Calculated properties

Task: estimate the DFT (r2SCAN) result for orthorhombic TaW5Mo2 [Pbam, #55].
Answer: energy width ΔE of the hyperbolic window 0.00 eV and absorptive part ε2 of the interband dielectric function averaged from 800 to 2500 nm 27

Task: estimate the DFT (r2SCAN) result for orthorhombic Sr3In8Ge3 [Immm, #71].
Answer: energy width ΔE of the hyperbolic window 0.00 eV and absorptive part ε2 of the interband dielectric function averaged from 800 to 2500 nm 55

Task: estimate the DFT (r2SCAN) result for Ba2Au3In4Sb [P-4m2].
Answer: energy width ΔE of the hyperbolic window 0.00 eV and absorptive part ε2 of the interband dielectric function averaged from 800 to 2500 nm 44

Task: estimate the DFT (r2SCAN) result for tetragonal Zr4RhGe [I422, #97].
Answer: energy width ΔE of the hyperbolic window 0.00 eV and absorptive part ε2 of the interband dielectric function averaged from 800 to 2500 nm 54

Task: estimate the DFT (r2SCAN) result for tetragonal Ca2Ni4InAs3 [P-4m2, #115].
Answer: energy width ΔE of the hyperbolic window 0.00 eV and absorptive part ε2 of the interband dielectric function averaged from 800 to 2500 nm 25

Task: estimate the DFT (r2SCAN) result for rhombohedral SrCuAu2 [R-3m, #166].
Answer: energy width ΔE of the hyperbolic window 0.00 eV and absorptive part ε2 of the interband dielectric function averaged from 800 to 2500 nm 33

Q: What does DFT (r2SCAN) give for tetragonal Sc2AuAl [P4/mmm, #123]?
A: The energy width ΔE of the hyperbolic window is 0.00 eV and the absorptive part ε2 of the interband dielectric function averaged from 800 to 2500 nm is 26.

Task: estimate the DFT (r2SCAN) result for BaAg6Zn6 [Immm].
Answer: energy width ΔE of the hyperbolic window 0.00 eV and absorptive part ε2 of the interband dielectric function averaged from 800 to 2500 nm 50

Task: estimate the DFT (r2SCAN) result for orthorhombic Y3NiZn [Fmmm, #69].
Answer: energy width ΔE of the hyperbolic window 0.00 eV and absorptive part ε2 of the interband dielectric function averaged from 800 to 2500 nm 40

Task: estimate the DFT (r2SCAN) result for orthorhombic YNi3B [Imma, #74].
Answer: energy width ΔE of the hyperbolic window 0.00 eV and absorptive part ε2 of the interband dielectric function averaged from 800 to 2500 nm 48

Q: What does DFT (r2SCAN) give for orthorhombic CaRhIn [Pnma, #62]?
A: The energy width ΔE of the hyperbolic window is 0.00 eV and the absorptive part ε2 of the interband dielectric function averaged from 800 to 2500 nm is 34.

Task: estimate the DFT (r2SCAN) result for orthorhombic SrLa2Mg [Immm, #71].
Answer: energy width ΔE of the hyperbolic window 0.00 eV and absorptive part ε2 of the interband dielectric function averaged from 800 to 2500 nm 38

Task: estimate the DFT (r2SCAN) result for Mg6AuGa [I4/mmm].
Answer: energy width ΔE of the hyperbolic window 0.00 eV and absorptive part ε2 of the interband dielectric function averaged from 800 to 2500 nm 63

Q: What does DFT (r2SCAN) give for tetragonal Ba2Ag3AuZn4 [P-4m2, #115]?
A: The energy width ΔE of the hyperbolic window is 0.00 eV and the absorptive part ε2 of the interband dielectric function averaged from 800 to 2500 nm is 37.

Q: What does DFT (r2SCAN) give for orthorhombic SrMg2Rh [Cmcm, #63]?
A: The energy width ΔE of the hyperbolic window is 0.00 eV and the absorptive part ε2 of the interband dielectric function averaged from 800 to 2500 nm is 31.

Q: What does DFT (r2SCAN) give for monoclinic SrZnC [C2/m, #12]?
A: The energy width ΔE of the hyperbolic window is 0.64 eV and the absorptive part ε2 of the interband dielectric function averaged from 800 to 2500 nm is 8.9.